DFT results

According to r²SCAN, Ba4CuAg3 in Pmm2 has a 5p orbital population per Ba atom (occupied states) of 6.0, a Ba 5p-band center vs. EF (occupied states) of -14.46 eV, a 3d orbital population per Cu atom (occupied states) of 9.9, a Cu 3d-band center vs. EF (occupied states) of -2.67 eV, a 4d orbital population per Ag atom (occupied states) of 9.9 and an Ag 4d-band center vs. EF (occupied states) of -5.01 eV.

According to r2SCAN+U, CrTiSnO₆ in #102 has a 5p orbital population per Sn atom (occupied states) of 0.8, a band center ε_5p − E_VBM of occupied Sn states of -4.65 eV, a 2p orbital population per O atom (occupied states) of 4.9 and a band center ε_2p − E_VBM of occupied O states of -3.04 eV.